Calculated properties

Rh2Pd13 [P-1] by r2SCAN => unit-cell volume (Z = 1) 223.2 Å³
triclinic Pu4LiF10 [P-1] by r²SCAN+U => unit-cell volume 475.8 Å³, number of atoms in the cell 30
orthorhombic ScPb2TlS4 [Cmmm] by r²SCAN+rVV10 => unit-cell volume 394.6 Å³, number of formula units Z 2
La2PdIrIn4 [Amm2] by BEEF-vdW => unit-cell volume (Z = 2) 391.2 Å³
zinc-blende CdS [F-43m] by r2SCAN => unit-cell volume 203.1 Å³, number of atoms in the cell 8, volume per atom 25.39 Å³
AlF3 [Fd-3m] by r2SCAN => unit-cell volume 892.8 Å³, number of atoms in the cell 64, volume per atom 13.95 Å³
GaAlAsSb [Pmm2] by PBEsol => unit-cell volume 204.9 Å³, number of formula units Z 2
hexagonal NbHfCN [P-6m2] by PBEsol => unit-cell volume 89.96 Å³, number of formula units Z 2
BaLaCuSe3 [Cmcm] by PBEsol => unit-cell volume (24 atoms) 642.8 Å³
tetragonal NiRh2ScB [P4/mmm] by r2SCAN => unit-cell volume (Z = 1) 65.04 Å³
triclinic W4Te3Se9 [P1] by rVV10 => unit-cell volume 366.8 Å³, number of formula units Z 1
hexagonal YTlF6 [P-6m2] by optB86b-vdW => unit-cell volume (8 atoms) 94.00 Å³